r2SCAN meta-GGA gives tetragonal AgSbSeS (space group P4/mmm, No. 123) a ρλ along the worst axis of 59.2 ×10⁻¹⁶ Ω m². GW (G0W0 from PBEsol) predicts that monoclinic SrH₂GeO₂BrCl (space group Cm, No. 8) has a theoretical bandgap of 4.3 eV.